{"formula": "Ba2Zn2SiPb", "sg": "P-6m2", "case": "+2.25% shear strain between [1-100] and [11-20]", "xc": "DFT-HSE06", "DOS near EF (about ±0.2 eV) [states/eV per atom]": 0.236, "strain energy [meV per atom]": 1.537, "τ_shear [GPa]": 0.668}
{"formula": "SrMg2(PO4)2", "sg": "P-3, No. 147", "xc": "DFT-r2SCAN", "average volume per atom [Å3/atom]": 14.3}
{"formula": "BaMn6O12", "sg": "C2/m, No. 12", "xc": "r²SCAN+U", "stiffness matrix element C11 [GPa]": 214, "stiffness matrix element C12 [GPa]": 77.2, "stiffness matrix element C13 [GPa]": 113, "stiffness matrix element C22 [GPa]": 343, "stiffness matrix element C23 [GPa]": 98.7, "stiffness matrix element C33 [GPa]": 236}
{"formula": "orthorhombic ZnSb", "sg": "Pbca", "case": "Zn vacancy", "xc": "r²SCAN with HSE06 band edges", "remark": "further charges may be stable", "(0/-) charge transition level above the VBM [eV]": 0.00, "(0/-) charge transition level below the CBM [eV]": 0.62, "(-/2-) charge transition level above the VBM [eV]": 0.02, "(-/2-) charge transition level below the CBM [eV]": 0.60}